Simulation summary

Calculations on electrons in ZnAgLaAs2 [P3m1, no. 156] with r²SCAN + SOC (remark: The undoped crystal's own electrons and holes change the coefficient by 10 μV/K or more up to 10¹⁸ per cm³ at 600 K and up to 10¹⁹ at 900 K, and the second set's often at heavier doping and lower temperature too. Those values hang on the gap, and on giving electrons and holes the same relaxation time. r2SCAN usually makes a gap too narrow. HSE06 gives these bands a gap of 0.71 eV) yield a highest power factor over relaxation time (with a coefficient of at least 100 microvolt per K, 300 K) of 15 ×10¹⁰ W/(m K² s).
With r²SCAN+rVV10, we obtain for a hexagonal C(0001)/stannite-type Ag2ZnSnS4(110) junction a shortest distance across of 3.37 Å and an interface dipole of -0.844 eV.
With r²SCAN+rVV10, we obtain for PaGaNaCl6 [P-31c, no. 163] a formation energy of -1.91 eV per atom.
With rev-vdW-DF2, we obtain for orthopyroxene magnesium metagermanate a mean electron effective mass of 0.37 electron masses.
With HSE06 + SOC, we obtain for the AlSb0.375As0.625/AlAs heterojunction, coherently strained to (001)-oriented GaAs0.625Sb0.375 an electron barrier from the first layer into the second of -0.223 eV, a hole barrier from the first layer into the second of 0.492 eV, a calculated first layer's gap of 1.47 eV and a calculated second layer's gap of 1.74 eV.
With DFT (r2SCAN), we obtain for BaCe(PO4)2 [C2/m] a volume of 15.7 Å³ per atom.
With r²SCAN with HSE06 band edges, we obtain for Ba vacancy in Ba2(BO3)Br [P-3m1] (site 2d at 1/3 2/3 0.07) (remark: further charges may be stable) an emission width at 300 K (electron capture at charge -1) of 0.72 eV.
With DFT (r2SCAN), we obtain for B32 GaLi (remark: metallic, and in good metals electrons carry most of the heat) an electronic thermal conductivity by Wiedemann Franz at 300 K (PBEsol) of 19 W/(m K), a bulk over shear modulus of 1.16, a longitudinal sound speed of 5.04 km/s, a transverse sound speed of 3.19 km/s, a mean sound speed of 3.51 km/s, a Debye temperature of 426 K and a minimum lattice thermal conductivity of 1.1 W/(m K).
Calculations on Rh2La2Sb [Immm, no. 71] with DFT (r2SCAN) yield a states at Fermi level with spin-orbit coupling of 0.45 per eV per atom.
Calculations on HfGeS [P4/nmm, no. 129] with DFT (r2SCAN) yield a resistivity times mean free path, ρλ (along c) of 196.2 10⁻¹⁶ Ω m².
With r²SCAN+rVV10, we obtain for Pb3CdSSe3 [Imm2] (+0.5% biaxial strain in the (001) plane) a lowest optical phonon at the zone centre (negative if imaginary) of 24.20 cm⁻¹.
With DFT (r2SCAN), we obtain for AlNbTiC [P-3m1, no. 164] an electrons per atom (filled shells, Ti 3d) of 2.8, a band centre from the Fermi level (filled shells, Ti 3d) of -2.19 eV, an electrons per atom (filled shells, Nb 4d) of 4.1, a band centre from the Fermi level (filled shells, Nb 4d) of -3.13 eV, an electrons per atom (filled shells, Al 3p) of 2.2 and a band centre from the Fermi level (filled shells, Al 3p) of -2.73 eV.
Calculations on O vacancy in CaAlSiO4F [C2/c] (site 8f at 0.2 0.43 0.91) with DD-RSH-CAM (remark: further charges may be stable) yield a transition level above valence band (+2/0) of 5.71 eV and a transition level below conduction band (+2/0) of 3.91 eV.
With DFT (r2SCAN), we obtain for Rh4La2P3 [I-4m2, no. 119] a bulk modulus of 156 GPa.
Calculations on ZnAu3Ba2 [Fmmm, no. 69] with DFT (r2SCAN) yield an interband ε2 (3 eV) of 4.8 and an interband ε2 (5 eV) of 5.5.
Calculations on USrI6 [C2/c, no. 15] with r²SCAN+rVV10 yield an energy above hull of 0.0 meV/atom, a cohesive energy of 3.47 eV/atom, a density of 4.91 g/cm³ and a formation energy with spin-orbit coupling of -1.377 eV/atom.
With DFT (r2SCAN), we obtain for In4ZnSc5 [P4/mmm, no. 123] a mean Bader basin volume (Sc) of 13.5 Å³, a mean Bader basin volume (Zn) of 24.1 Å³ and a mean Bader basin volume (In) of 31.0 Å³.
Calculations on TaTiO4 [P21/c, no. 14] with r²SCAN+U yield an energy above hull of 0.0 meV/atom, a density of 7.09 g/cm³ and a formation energy with spin-orbit coupling of -3.233 eV/atom.
Calculations on AlRhNiMn [F-43m, no. 216] with DFT (r2SCAN) yield an electrons per atom (filled shells, Mn 3d) of 5.6, a band centre from the Fermi level (filled shells, Mn 3d) of -2.96 eV, an electrons per atom (filled shells, Ni 3d) of 8.8, a band centre from the Fermi level (filled shells, Ni 3d) of -2.64 eV, an electrons per atom (filled shells, Rh 4d) of 8.5 and a band centre from the Fermi level (filled shells, Rh 4d) of -3.27 eV.
With hybrid DFT (HSE06), we obtain for the (H_i + N_C) complex in 4H-silicon carbide a net spin moment (charge +2) of 0 μB and a net spin moment (charge 0) of 0 μB.
Calculations on KN3 (potassium azide) [R-3m, no. 166] with hybrid DFT (HSE06) yield a calculated band gap of 5.39 eV.
With r²SCAN+rVV10, we obtain for ordered In0.75Al0.25Te [Pmn21, no. 31] a nearest neighbours (Al–Te) of 2.63 Å and a nearest neighbours (In–Te) of 2.94 Å.
With DFT (r2SCAN), we obtain for Sr2Pd3ZnSn4 [P-4m2] a states at the Fermi level per eV per atom of its element (Sr 4d) of 0.41, a states at the Fermi level per eV per atom of its element (Pd 4d) of 0.24, a states at the Fermi level per eV per atom of its element (Zn 3d) of 0.012, a states at the Fermi level per eV per atom of its element (Sn 5s) of 0.056 and a states at the Fermi level per eV per atom of its element (Sn 5p) of 0.50.
With DFT (r2SCAN), we obtain for the (201) surface of L10 iron palladium [P4/mmm, no. 123] a surface energy of 1.92 J/m².